Computed values

β-molybdenum disilicide by G0W0 with spin-orbit coupling -> theoretical band gap 0.2 eV
NaZnP (space group P4/nmm), Fe on Zn's site by HSE06 -> transition level above valence band (+1/0) 0.18 eV, transition level below conduction band (+1/0) 1.59 eV, transition level above valence band (0/-1) 1.36 eV, transition level below conduction band (0/-1) 0.41 eV
Ca<sub>2</sub>(CN<sub>2</sub>)F<sub>2</sub> (space group P-3m1, No. 164) by a learned potential, harmonic, on a structure that the potential relaxed and DFT didn't -> lowest optical phonon at Γ (negative if imaginary) by a learned potential 106 cm⁻¹, highest phonon at Γ without the LO shift by a learned potential 2144 cm⁻¹, lowest phonon among the waves that double the cell (negative if imaginary) by a learned potential 24 cm⁻¹, most imaginary phonon (negative, or 0 if there is none) by a learned potential 0 cm⁻¹, top of the phonon spectrum by a learned potential 2216 cm⁻¹, mean phonon frequency by a learned potential 430 cm⁻¹
LaBi<sub>15</sub>W<sub>8</sub>O<sub>48</sub> (space group P1, No. 1) by r²SCAN+rVV10 -> density 9.48 g/cm³, energy above competing phases 2 meV/atom, cohesive energy 5.41 eV/atom
vanadium dioxide (VO<sub>2</sub>) (space group C2/c, No. 15) by r²SCAN+U and HSE06 -> static dielectric constant 30 [observed: VO2 (monoclinic, P21/c): static permittivity = 30 (low-temperature insulating phase, approximate)]
Sc<sub>2</sub>Pd<sub>2</sub>Ge (space group C2/c, No. 15), (110) facet, 9.5 Å film by r²SCAN+D3(BJ)+SOC -> density of states within about 0.2 eV of the Fermi level 0.612 states/eV per atom
Li<sub>3</sub>Pb<sub>2</sub>PaS<sub>6</sub> (space group C2/m, No. 12) by r2SCAN -> nearest neighbours (Li–S) 2.55 Å, nearest neighbours (Pa–S) 2.66 Å, nearest neighbours (Pb–S) 2.94 Å
Ti<sub>3</sub>B<sub>3</sub>N (space group Cmcm, No. 63), (001) facet, 4.5 Å film by r²SCAN+D3(BJ)-ATM -> density of states within about 0.2 eV of the Fermi level 0.511 states/eV per atom
Cu2Ta4O11 (space group C2/c) by r2SCAN -> shear modulus 44 GPa, Young's modulus 124 GPa
FeIr<sub>2</sub>Pt (space group C2/m, No. 12) by r2SCAN -> states at Fermi level with spin-orbit coupling 0.79 per eV per atom, cohesive energy with spin-orbit coupling 5.74 eV/atom
YBi15O24 (space group Pm), (112) surface, ending in 4 O over Bi and, on the other side, ending in YO4 over Bi7O4 by r2SCAN -> mean surface energy 0.39 J/m², mean tensile surface stress averaged over directions -0.3 N/m
Cs<sub>2</sub>Mg<sub>2</sub>Si<sub>2</sub>O<sub>7</sub> (space group P-31m, No. 162) by G0W0+BSE -> refractive index at 589 nm with excitons 1.824
rhombohedral CdCl<sub>2</sub>(0001)/hexagonal WS<sub>2</sub>(0001) by r²SCAN+rVV10 with HSE06 band edges -> valence offset (film less substrate) -3.39 eV, conduction offset (film less substrate) -0.0285 eV
Gd2Ir2O7 (space group Fd-3m) by r2SCAN -> plasma frequency 1.55 eV, rms Fermi velocity 2.07 ×10⁵ m/s, resistivity times mean free path 44.9 ×10⁻¹⁶ Ω m², spin polarisation of current -99 %
CdHg2ZnTeS3 (space group Amm2), +6.75% shear strain between [010] and [001] by PBEsol -> lowest optical phonon at the zone centre (negative if imaginary) 23.65 cm⁻¹
Y<sub>2</sub>Zr<sub>2</sub>S<sub>7</sub> (space group Fd-3m, No. 227) by SevenNet-0 (machine-learned potential) -> shear modulus (Hill average) 24.90 GPa, Young's modulus (Hill average) 67.48 GPa, elastic constant C11 127.9 GPa, elastic constant C12 52.52 GPa, elastic constant C44 18.75 GPa, Poisson's ratio (Hill average) 0.355